Formula & Space group & Method & Remark & Result \\
\hline
ordered InSe$_{0.25}$S$_{0.75}$ & Pmn2$_{1}$ & r2SCAN+SOC & The undoped crystal's own electrons and holes change the coefficient by 10 μV/K or more up to 10¹⁸ per cm³ at 900 K, and the second set's often at heavier doping and lower temperature too. Those values hang on the gap, and on giving electrons and holes the same relaxation time. r2SCAN usually makes a gap too narrow. HSE06 gives these bands a gap of 1.48 eV & intrinsic Seebeck coefficient at 600 K with DOS scattering -928 μV K⁻¹; intrinsic Seebeck coefficient at 900 K with DOS scattering -633 μV K⁻¹ \\
LaYO2Te & I4mm & r2SCAN+SOC & - & intrinsic Seebeck coefficient at 900 K with DOS scattering 710 μV K⁻¹ \\